At the r²SCAN+rVV10 level, Rb₂Cu₂NpTe₄ in #12 shows an electron DOS effective mass of 4.5 m_e, a NC (300 K) of 2.4e+20 cm^-3, a CB1–CB2 separation within the CBM spin channel of 0.04 eV, an effective hole mass of 0.98 m_e, a density of states effective mass of holes of 3.6 m_e and a VB effective density of states at 300 K of 1.7e+20 cm^-3.
At the DFT-r2SCAN level, Zr₂CSb in #166 shows an average interband dielectric loss factor ε″ over the 800–2500 nm band of 31.
According to DFT-PBEsol, Ag2ZnSiSSe3 in Cm has a volume of 23 Å3/atom.
According to DFT-HSE06, RbGa₃F₈ in #10 has a calculated direct gap Eg^dir of 6.48 eV and a calculated Eg (with SOC) of 6.39 eV.